First-principles data

the study of adsorption in HSE06 (starting from r2SCAN's structures) predicts that a (11-20)-oriented surface of rhombohedral HgGa4Sb4Te in R3m has an O adsorption energy (HSE06) of 0.89 eV, a S adsorption energy (HSE06) of -0.19 eV and a HSE06 adsorption energy difference ΔE_O* − ΔE_S* of 1.08 eV.